| Crystal | Space group | Case | Theory | Remark | Result |
|---|---|---|---|---|---|
| K2FeIrO6 | Fm-3m | - | r2SCAN+U | - | electronic DOS at the Fermi energy 0.42 per eV per atom |
| Ba3Ni | Cmmm | - | hybrid DFT (HSE06) | - | calculated VBM–CBM gap 0.00 eV |
| Mo0.75Nb0.25Se2 | P6_3/mmc | substitutionally disordered alloy | r2SCAN+rVV10 | - | average Mo–Se nearest-neighbor distance 2.53 angstrom; average Nb–Se nearest-neighbor distance 2.58 angstrom |
| KNaPdTe2 | Cmc2_1 | - | r2SCAN+rVV10 shifted to the HSE06 gap | - | n_∞ 2.80; electronic contribution to the dielectric constant 7.83; real refractive index (589 nm) 3.99; Δn (long-wavelength limit) 0.851; birefringence value (Δn) at λ = 589 nm 2.286; direct-transition absorption onset at α = 1 × 10⁴ cm⁻¹ 1.84 eV |
| MgTe | R-3m | two-dimensional (2D) nanosheet, 3 monolayers | r2SCAN+D3(BJ) | - | cleavage energy 0.22 J m-2 |
| Na2ZnGeO4 | Pc | electrons | HSE06 + spin-orbit coupling | - | absolute Seebeck coefficient S(T = 600 K) at doping level N = 1e+18 cm⁻³ -462 uV/K; absolute Seebeck coefficient S(T = 600 K) at doping level N = 1e+19 cm⁻³ -268 uV/K; absolute Seebeck coefficient S(T = 600 K) at doping level N = 1e+20 cm⁻³ -102 uV/K |
| Na3Tm2InSe6 | C2/m | indium-site vacancy (VIn) | r2SCAN+rVV10 with HSE06 band edges | further charges may be stable | zero-phonon transition energy for electron capture by the q = -2 defect 0.98 eV; relaxation energy for electron capture in charge state -2 0.42 eV; mean phonon energy ħω for electron capture at q = -2 19 meV; Huang–Rhys factor S (lower bound, electron capture, q = -2) 21.8; classical energy barrier to non-radiative electron capture by the defect in charge state -2 0.19 eV; luminescence peak if a centre of charge -2 captures an electron radiatively 0.56 eV |
| MoSi2O6 | C2/c | - | r2SCAN+U | - | average Mo Bader charge 2.45 e; average Si Bader charge 3.35 e; average O Bader charge -1.52 e |
| C21H14O2Se | P1 | - | r2SCAN+rVV10 | - | electron effective mass m* 11.00 m_e |
| amorphous Si49H40N11 at 1.806 g/cm³ | - | - | r2SCAN+rVV10 | a learned potential made the glass | harmonic c_V at 100 K 0.327 J/(g K); harmonic c_V at 150 K 0.510 J/(g K); harmonic c_V at 200 K 0.669 J/(g K); harmonic c_V at 250 K 0.800 J/(g K); harmonic c_V at room temperature 0.906 J/(g K); harmonic c_V at 400 K 1.06 J/(g K) |
| Eu3O(OH)4 | P-3m1 | - | r2SCAN+rVV10 | - | O–H nearest-neighbor distance 0.96 angstrom; Eu–O nearest-neighbor distance 2.47 angstrom |
| HfIrGa2 | Cmcm | - | DFT (r2SCAN) | - | ratio of absorption cross-section to particle volume for a small sphere suspended in water at wavelengths of 400 to 700 nm 14 μm²/μm³; ratio of absorption cross-section to particle volume for a small sphere suspended in water at wavelengths of 700 to 1350 nm 4.8 μm²/μm³ |
| TlSe-type In0.5Ga0.5Te | - | - | r2SCAN + spin-orbit coupling | The undoped crystal's own electrons and holes change the coefficient by 10 μV/K or more up to 10²⁰ per cm³ at 300 K, up to 10²⁰ at 600 K and up to 10²⁰ at 900 K, and the second set's often at heavier doping and lower temperature too. Those values, of which some even have their sign reversed, hang on the overlap, and on giving electrons and holes the same relaxation time. r2SCAN can close a real gap. HSE06 gives these bands a gap of 0.05 eV | S (undoped, τ ∝ 1/DOS, 300 K) 18 uV/K; S (undoped, τ ∝ 1/DOS, 600 K) 15 uV/K; S (undoped, τ ∝ 1/DOS, 900 K) 8 uV/K |
| La4Bi2AsS | Imma | - | r2SCAN+rVV10 | - | reflectivity for light of wavelength 450 nm 36 %; reflectivity for light of wavelength 550 nm 33 %; reflectivity for light of wavelength 633 nm 32 %; reflectivity for light of wavelength 650 nm 32 % |
| La4Mg7Sn6 | C2/m | - | DFT (r2SCAN) | - | per-atom electron population of the occupied Sn(5p) states 3.7; DOS-weighted average of E − E_F over occupied Sn 5p states -2.24 eV |
| Sn(OH)Br | C2/m | - | r2SCAN+rVV10 | - | energy above the convex hull 6 meV atom⁻¹; cohesive energy E_c 3.61 eV/atom; ρ 4.88 g/cm^3; SOC-corrected formation energy -1.070 eV/atom |
| Ca2Pd6As3 | P-62m | - | DFT (r2SCAN) | - | ratio of absorption cross-section to particle volume for a small sphere suspended in water at wavelengths of 400 to 700 nm 17 μm²/μm³; ratio of absorption cross-section to particle volume for a small sphere suspended in water at wavelengths of 700 to 1350 nm 5.1 μm²/μm³ |
| Cs2AuVS4 | Fddd | - | r2SCAN+rVV10 shifted to the HSE06 gap | - | n_∞ 2.34; electronic contribution to the dielectric constant 5.49; real refractive index (589 nm) 2.88; Δn (long-wavelength limit) 0.220; birefringence value (Δn) at λ = 589 nm 0.517; direct-transition absorption onset at α = 1 × 10⁴ cm⁻¹ 2.09 eV |
| LaNiSnSi | Cmcm | - | DFT (r2SCAN) | - | C44 69.4 GPa; C55 49.3 GPa; C66 39.6 GPa |
| P6222 NbSi2(10-11) on P-4m2 InGaSb2(100) [zincblende (110)] | - | - | r2SCAN+rVV10 with HSE06 band edges | this method failed a lab check: a barrier's change between two metals on one substrate | Schottky barrier to the conduction band -0.108 eV; Schottky barrier to the valence band 0.221 eV |
| Cs3PuBr6 | P2_1/c | - | r2SCAN+U | - | spontaneous magnetization 0.13 T |
| Cu3(P2O7)2 | P2_1/c | - | DFT (r2SCAN) | - | electronic DOS at the Fermi energy 0.12 per eV per atom |
| KSr2Cd2Sb3 | Pnma | - | r2SCAN+rVV10 shifted to the HSE06 gap | - | refractive index n along [100] at λ = 589 nm 3.89; refractive index at 589 nm for light polarized along b 3.94; c-axis refractive index at 589 nm 3.99 |
| KBiP2Se6 | P21 | - | r2SCAN+rVV10 and r2SCAN | - | peak center of the strongest Raman line 219 1/cm; percent of the area under the Raman spectrum due to the strongest band 20; Raman scattering efficiency of the most intense mode 4800 ×10⁻⁹ per cm per sr; Raman efficiency (total) 24000 ×10⁻⁹ per cm per sr; average electronic contribution to the dielectric constant 7.42 |
| KDy(CO3)2 | C2/c | - | DFT (r2SCAN) | - | average volume per atom 12.9 Å3/atom |
| K2Ti2O5 | C2/m | - | DFT (r2SCAN) | - | electron density-of-states effective mass 4.6 m_e; N_C (300 K) 2.5e+20 cm⁻³; energy separation to the next conduction band 1.09 eV; hole effective mass m_p* 3.6 m_e; density of states effective mass of holes 4.1 m_e; effective density of states in the valence band at room temperature 2.1e+20 cm⁻³ |
| C26H18N4Ni | Cmc2_1 | - | revPBE0 | doubtful: the k-mesh, or the interpolation on it, may be too coarse | calculated smallest direct gap 2.805 eV |
| RhAsS4 | C2/m | - | r2SCAN+rVV10 | - | electron m* (∥ b) 0.29 m_e; electron effective mass in a direction tilted 11 degrees from the perpendicular to the ab plane 0.58 m_e; electron effective mass m_e* at 11° from a 2.5 m_e |
| Nb2Ru5AlSi2 | P4/mbm | - | DFT (r2SCAN) | - | Nb 4d contribution to N(E_F) in states per eV per Nb atom 0.55; Ru 4d contribution to N(E_F) in states per eV per Ru atom 0.25; Al 3p contribution to N(E_F) in states per eV per Al atom 0.043; Si 3p contribution to N(E_F) in states per eV per Si atom 0.056 |
| Cu2HgGeTe2SSe | Cm | +1.2% axial strain in the [001] direction | DFT (r2SCAN) | - | lowest optical-branch frequency at the BZ center (negative for an imaginary mode) 25.57 1/cm |
| Li2ZnMn3O8 | P213 | - | r2SCAN+U | - | V_zz(Zn) 2.91 ×10²¹ V/m²; EFG asymmetry parameter η at the Zn site 0.00; unsigned quadrupole coupling constant (QCC) of Zn 8.60 MHz; highest zero-field quadrupole resonance frequency of the Zn nuclei 2.58 MHz; V_zz(Mn) 1.45 ×10²¹ V/m²; EFG asymmetry parameter η at the Mn site 0.75 |
| non-crystalline zinc magnesium aluminum gallium oxide (Mg/(Zn+Mg+Al+Ga) = 0.26, Al/(Zn+Mg+Al+Ga) = 0.18, Ga/(Zn+Mg+Al+Ga) = 0.07) | - | - | r2SCAN+rVV10 | a learned potential made the glass | mass density 4.43 g/cm^3 |